| Crystal | Space group | Theory | ρ<sub>calc</sub> [g/cc] | Energy relative to competing phases [meV/atom] |
|---|---|---|---|---|
| LaTi<sub>3</sub>O<sub>6</sub> | P2<sub>1</sub>/c | r2SCAN+U | 5.19 | 21 |